Task: estimate the PBEsol+DMFT result for Sr4Hf3TiO11 (space group Pm).
Answer: electronic heat capacity coefficient γ 6.52 mJ/(mol K²)

Q: What does PBEsol+DMFT give for VSe2 (space group R3m) (fixed TaSe2 cell)?
A: The electronic heat capacity coefficient γ is 16.533 mJ/(mol K²).

In the lab, unstrained Fe (α, Im-3m) shows a Sommerfeld coefficient of 4.98 mJ/(mol K²) (low-temperature specific heat).
Q: What does PBEsol+DMFT give for Fe (space group Fm-3m) (uniaxial [111] strain of +1.5%)?
A: The electronic heat capacity coefficient γ is 7.519 mJ/(mol K²).

Q: What does PBEsol+DMFT give for TiCu5As (space group P4/mmm)?
A: The electronic heat capacity coefficient γ is 16.156 mJ/(mol K²).